Simulation summary

LaCaCsTe3 (space group Cmcm)
functional: r2SCAN
net magnetic moment μ: 0.00 Bohr magnetons per atom

Cd2Cs3F7 (space group P21/m)
functional: r²SCAN+rVV10
net magnetic moment μ: 0.00 Bohr magnetons per atom

BiAsO4 (space group I41/a)
functional: r²SCAN+D4
net magnetic moment μ: 0.00 Bohr magnetons per atom

Mo2TaHf (space group Fm-3m)
functional: PBE
net magnetic moment μ: 0.00 Bohr magnetons per atom

GaAgK4S4 (space group I222)
functional: r2SCAN
net magnetic moment μ: 0.00 Bohr magnetons per atom

Al7N5 (space group P3m1)
functional: r2SCAN
net magnetic moment μ: 0.00 Bohr magnetons per atom

GaAu (space group P213)
functional: r2SCAN
net magnetic moment μ: 0.00 Bohr magnetons per atom

FeOF (space group P42/m)
functional: PBE+U
net magnetic moment μ: 0.00 Bohr magnetons per atom

alpha-Li3N
functional: r2SCAN
net magnetic moment μ: 0.00 Bohr magnetons per atom

SnSr2SiO6 (space group Fm-3m)
functional: HSE06
net magnetic moment μ: 0.00 Bohr magnetons per atom

ZrN (space group P4/nmm)
functional: r2SCAN
net magnetic moment μ: 0.00 Bohr magnetons per atom

CsSiBr3 (space group Pmn21)
functional: r²SCAN+rVV10
net magnetic moment μ: 0.00 Bohr magnetons per atom

TiH4As2O9 (space group Iba2)
functional: r2SCAN
net magnetic moment μ: 0.00 Bohr magnetons per atom

CaSiH6 (space group R-3m)
functional: r²SCAN+rVV10
net magnetic moment μ: 0.00 Bohr magnetons per atom

CrAl2S4 (space group I222)
functional: r2SCAN
net magnetic moment μ: 0.57 Bohr magnetons per atom

CsGaO2 (space group Ima2)
functional: r2SCAN
net magnetic moment μ: 0.00 Bohr magnetons per atom